HSE gives the tin-fluorine pair (Sn_Hf–F_O) in monoclinic HfO2 (P2_1/c) a metastable (0/1+) donor level above the valence band of 4.38 eV, a metastable (0/1+) donor level below the conduction band of 1.31 eV, a metastable (1-/0) acceptor level above the valence band of 3.91 eV and a metastable (1-/0) acceptor level below the conduction band of 1.78 eV.